Q: What does r2SCAN+U give for LaCoTcO6 (P312)?
A: The V/N is 12.6 Å³ per atom.

Task: estimate the r2SCAN meta-GGA result for Tl2Ni(CN)4 (P2_1/c).
Answer: shear elastic modulus 7.5 GPa, Young's modulus 20.0 GPa, Poisson ratio 0.33, density 4.74 g/cm^3, modulus of hydrostatic compression 18.4 GPa and universal anisotropy factor A_U 2.1

Task: estimate the r2SCAN+rVV10 result for CrPSe3S (C2/m) (at 300 K).
Answer: median phonon MFP for thermal transport 60 nm, median heat-carrier speed 2.0 km s⁻¹ and κ-weighted median phonon relaxation time 27 ps

Q: What does r2SCAN meta-GGA give for SrNi3Ge2 (P6_3/mmc)?
A: The V/N is 16.6 Å³ per atom.

Task: estimate the r2SCAN+SOC result for CB electrons in NiSiTe (Pca2_1) (remark: The undoped crystal's own electrons and holes change the coefficient by 10 μV/K or more up to 10²⁰ per cm³ at 300 K, up to 10²¹ at 600 K and up to 10²¹ at 900 K, and the second set's often at heavier doping and lower temperature too. Those values, of which some even have their sign reversed, hang on the overlap, and on giving electrons and holes the same relaxation time. r2SCAN can close a real gap. HSE06 gives these bands no gap).
Answer: 600 K Seebeck coefficient when doped to 1e+18 carriers per cubic centimeter 65 uV/K, 600 K Seebeck coefficient when doped to 1e+19 carriers per cubic centimeter 64 uV/K, 600 K Seebeck coefficient when doped to 1e+20 carriers per cubic centimeter 58 uV/K and 600 K Seebeck coefficient when doped to 1e+21 carriers per cubic centimeter -39 uV/K

Task: estimate the r2SCAN meta-GGA result for LiCr2B6 (P6/mmm).
Answer: ΔE_f -0.30 eV atom⁻¹

Task: estimate the r2SCAN meta-GGA result for MgRh3B (Pm-3m).
Answer: reflectance (λ = 450 nm) 58 %, reflectance (λ = 550 nm) 62 %, reflectance (λ = 633 nm) 59 % and reflectance (λ = 650 nm) 57 %

Q: What does r2SCAN meta-GGA give for the H_i–As_Si center in α-quartz silicon dioxide (P3_221) (remark: As_Si–H_i(+2) is lower with its parts further apart)?
A: The ε(+2/0) − E_v is 1.15 eV.

Q: What does HSE03 give for SrTiIrGa (F-43m)?
A: The calculated electronic band gap is 0.82 eV.

Q: What does r2SCAN+rVV10 give for amorphous Si–N–O (42 at.% Si, 53 at.% N and 5 at.% O, 2.909 g/cm3) (remark: a learned potential made the glass; this method failed its lab check; its conductivities tend to be low)?
A: The Allen-Feldman thermal conductivity at 300 K is 1.38 W/m·K and the thermal diffusivity D at T = 300 K is 0.673 mm²/s.

Task: estimate the r2SCAN+rVV10 result for Pb3Ga2Cl8 (C2/m).
Answer: Cl 3p electron count per atom (filled states) 5.4 and occupied Cl 3p band center relative to the valence band maximum -2.83 eV

Q: What does DFT (PBEsol) give for the (105) CaAu2Ga8 surface (I4/mmm)?
A: The work function φ is 4.27 eV.

Q: What does learned potential, on a structure that it relaxed and DFT didn't give for the (110) ZnRuP2O7 surface (P2_1/c)?
A: The hydrogen adsorption energy predicted by a machine-learning interatomic potential on a structure optimised by the potential rather than by DFT is -0.09 eV.

Q: What does r2SCAN+U give for LaMoO4 (P4/nmm)?
A: The bulk elastic modulus is 48 GPa.

Q: What does r2SCAN meta-GGA give for a F_i center in amorphous zirconium-aluminum-oxygen (18.2 at.% Zr, 18.2 at.% Al and 63.6 at.% O) (mean across sites, Fermi energy at the valence band edge, with molecular F2 as the reference state) (remark: the same calculation in HSE06 failed its lab check; a learned potential made the glass)?
A: The defect formation energy (q = 0) is -1.19 eV and the defect formation energy (q = -1) is -0.85 eV.

Q: What does HSE06 hybrid DFT give for CaGaAlS4 (Cmcm)?
A: The calculated electronic band gap is 2.80 eV.